crystal & space group & functional & average nearest-neighbor distance at the 6-coordinate Cl site [Å] \\
\hline
Ba₂C₂Cl & C2/c & r²SCAN & 3.334 \\